First-principles data

Task: estimate the r²SCAN result for the (100) face of yttrium platinum selenide (Y7Pt2Se2) [Imm2] (Y7Pt2Se2-terminated, with Y7Pt2Se2 beneath).
Answer: E_vac − EF 3.09 eV

Task: estimate the r²SCAN result for the (110) face of bismuth copper oxide (BiCu2O4) [I41/a] (O-terminated, with Bi beneath).
Answer: E_vac − EF 5.39 eV

Task: estimate the r²SCAN result for the (0001) surface of MgAl2Si2 [P-3m1] (ending in half a plane of Mg over Si).
Answer: E_vac − EF 2.95 eV

Q: What does PBEsol give for the (11-20) face of PtAg3 intermetallic [R-3m] (4.2 Å slab)?
A: The E_vac − EF is 4.55 eV.

Q: What does r²SCAN give for the (01-12) face of iron cobalt silicide (FeCo3Si4) [R3] (Si-terminated, with CoSi and Fe beneath)?
A: The E_vac − EF is 5.02 eV.

Q: What does r²SCAN give for the (110) face of La5Pt2 intermetallic [C2/c] (La-terminated, with LaPt beneath)?
A: The E_vac − EF is 2.67 eV.

Task: estimate the r²SCAN result for the (100) face of Nb6MnRh intermetallic [Pm-3] (terminated by a half-occupied layer of Nb, with Nb2Mn beneath).
Answer: E_vac − EF 3.98 eV

Task: estimate the PBEsol result for the (010) face of RuIrCo4 intermetallic [Amm2] (7.8 Å slab).
Answer: E_vac − EF 4.59 eV

Q: What does r²SCAN+SOC give for the (10-10) face of Pd6Ge2Sb [P-62m] (12.3 Å slab)?
A: The E_vac − EF is 4.58 eV.

Task: estimate the r²SCAN+rVV10 result for the (110) face of rock-salt InTe (InTe-terminated, with InTe beneath).
Answer: E_vac − EF 4.42 eV

Task: estimate the r²SCAN result for the (013) face of Ba3Al2Sn2 intermetallic [Immm] (terminated by a half-occupied layer of Ba, with Sn beneath).
Answer: E_vac − EF 3.21 eV

Q: What does r²SCAN+rVV10 give for the (0001) face of Ni2SbTe2 [P63/mmc] (Te-terminated, with Ni beneath)?
A: The E_vac − EF is 4.87 eV.

Task: estimate the r²SCAN result for the (201) surface of LaIrSb3 [Pbcm].
Answer: E_vac − EF 4.09 eV

Q: What does r²SCAN give for the (210) face of HoPdGa intermetallic [Pnma]?
A: The E_vac − EF is 3.64 eV.

Task: estimate the r²SCAN+rVV10 result for the (103) face of Ba2Zn intermetallic [I4/mmm] (Ba-terminated, with Zn beneath).
Answer: E_vac − EF 2.53 eV

Q: What does r²SCAN give for a (110) film of Sr5MgIn4 (about 9 Å thick, with Hg for the outermost In)?
A: The E_vac − EF is 2.81 eV.

Task: estimate the r²SCAN result for the (100) face of cobalt manganese oxide (Co3MnO8) [Cmmm].
Answer: E_vac − EF 7.09 eV

Task: estimate the r²SCAN result for the (010) face of Ba2PtZn3 intermetallic [Fmmm] (terminated by a half-occupied layer of BaZn2, with BaPtZn beneath).
Answer: E_vac − EF 2.66 eV

Q: What does r²SCAN give for the (001) face of Mg5NiPt6 intermetallic [Immm]?
A: The E_vac − EF is 4.17 eV.

Q: What does r²SCAN give for a film with its surfaces parallel to the (001) planes of MoPt6Ni5 intermetallic (t_film ≈ 11 Å, surface ∥ parent {110}_tet, Fe replacing the outermost Ni) (remark: doubtful)?
A: The E_vac − EF is 5.04 eV.

Task: estimate the r²SCAN result for the (132) face of Cu6Sn5 intermetallic [C2/c] (Cu6Sn5-terminated, with Cu6Sn5 beneath).
Answer: E_vac − EF 4.45 eV

Task: estimate the r²SCAN result for the (110) face of zirconium aluminum nitride (Zr4AlN2) [Cmcm].
Answer: E_vac − EF 2.97 eV

Q: What does r²SCAN give for the (100) face of protactinium carbide (Pa3C4) [I-43d]?
A: The E_vac − EF is 2.51 eV.

Task: estimate the r²SCAN result for the (110) face of ErNi4Au intermetallic [F-43m] (terminated by a half-occupied layer of Ni, with ErNi2Au beneath).
Answer: E_vac − EF 3.88 eV